DFT results

compound	symmetry	system	theory	remark	result
RhPd$_{7}$ intermetallic	Fm$\bar{3}$m	-	r2SCAN meta-GGA	-	total magnetic moment per atom 0.54 μ_B/atom
SrCaCu$_{4}$Al$_{6}$ intermetallic	P6/mmm	-	SCAN	doubtful	density of states within about 0.4 eV of the Fermi energy 0.311 states/eV per atom
Mg4ZrZn5	P4/mmm	-	r2SCAN meta-GGA	-	ρλ along the worst axis 21.1 ×10⁻¹⁶ Ω m²
Ta$_{3}$N (tantalum nitride)	Immm	-	rev-vdW-DF2	-	total magnetic moment per atom 0.00 μ_B/atom
Zr5Ru4Al	P4/mmm	-	r2SCAN meta-GGA	-	ΔH$_{f}$ -0.63 eV atom⁻¹
SrAs	P-62m	-	HSE06 + SOC	-	carrier concentration n = p in the undoped material at room temperature 2e+14 cm⁻³; carrier concentration n = p in the undoped material at 600 K 1.3e+17 cm⁻³; carrier concentration n = p in the undoped material at 900 K 1.6e+18 cm⁻³
CaPdRuSiGe	C2221	-	SCAN	-	average volume per atom 17.3 Å³/atom
Nb$_{2}$PtSe$_{4}$S$_{2}$	C2/m	-	r2SCAN+rVV10	metallic, and in good metals electrons carry most of the heat	B/G 1.76; longitudinal speed of sound 3.34 km s⁻¹; shear-wave speed c$_{s}$ 1.90 km s⁻¹; average acoustic velocity 2.11 km s⁻¹; Debye temp. 226 K; amorphous limit of the lattice thermal conductivity 0.51 W m-1 K-1
SrBiFeZrO$_{6}$	R3	-	MS2	not the ground state	total magnetic moment per atom 0.10 μ_B/atom
O3-LiCrO$_{2}$	-	-	r2SCAN + SOC	-	orbital moment of Cr with magnetisation in the [0.18 0.37 1] direction -0.024 μ_B; orbital moment of Cr with magnetisation in the [0.50 1 −0.01] direction -0.022 μ_B
MnPt$_{2}$Sn$_{4}$ intermetallic	R$\bar{3}$m	-	DFT (PBEsol)	-	average volume per atom 20.9 Å³/atom
TaIrGe (tantalum iridium germanide)	F$\bar{4}$3m	lattice parameters set to TaIrSi values	GW (G0W0@PBEsol)	-	theoretical minimum vertical band gap 2.211 eV